DFT results

At the a learned potential, on slabs that it relaxed and DFT didn't level, Ba4CaHg2Si2 in I4/mcm (face: (0 0 1)) shows a weighted surface energy ⟨γ⟩ from the Wulff construction (slabs optimised with an ML potential, not with DFT) of 0.54 J/m2, an area fraction of the dominant facet family in the Wulff shape (MLIP-relaxed slabs, no DFT relaxation) of 44 %, an equilibrium morphology flatness from MLFF-optimised slabs without DFT re-optimisation of 1.09, a Wulff shape elongation (MLIP-relaxed slabs, no DFT relaxation) of 1, an ECS sphericity from MLFF-relaxed slabs without DFT relaxation of 0.96 and a {001} contribution to the surface area of the equilibrium crystal shape (ECS), from slabs optimized with an ML potential rather than DFT of 7 %.
At the a learned potential, on slabs that it relaxed and DFT didn't level, Cd17Te2 in P321 shows a weighted surface energy ⟨γ⟩ from the Wulff construction (slabs optimised with an ML potential, not with DFT) of 0.38 J/m2, an area fraction of the dominant facet family in the Wulff shape (MLIP-relaxed slabs, no DFT relaxation) of 55 %, an equilibrium morphology flatness from MLFF-optimised slabs without DFT re-optimisation of 2.59, a Wulff shape elongation (MLIP-relaxed slabs, no DFT relaxation) of 1 and an ECS sphericity from MLFF-relaxed slabs without DFT relaxation of 0.78.
According to a learned potential, on slabs that it relaxed and DFT didn't, Fe5Te4 in I4/m has a weighted surface energy ⟨γ⟩ from the Wulff construction (slabs optimised with an ML potential, not with DFT) of 0.46 J/m2, an area fraction of the dominant facet family in the Wulff shape (MLIP-relaxed slabs, no DFT relaxation) of 69 %, an equilibrium morphology flatness from MLFF-optimised slabs without DFT re-optimisation of 1, a Wulff shape elongation (MLIP-relaxed slabs, no DFT relaxation) of 2.53 and an ECS sphericity from MLFF-relaxed slabs without DFT relaxation of 0.81.
At the a learned potential, on slabs that it relaxed and DFT didn't level, Nb6PtAu in Pm-3 shows a weighted surface energy ⟨γ⟩ from the Wulff construction (slabs optimised with an ML potential, not with DFT) of 2.80 J/m2, an area fraction of the dominant facet family in the Wulff shape (MLIP-relaxed slabs, no DFT relaxation) of 49 %, an equilibrium morphology flatness from MLFF-optimised slabs without DFT re-optimisation of 1, a Wulff shape elongation (MLIP-relaxed slabs, no DFT relaxation) of 1 and an ECS sphericity from MLFF-relaxed slabs without DFT relaxation of 0.98.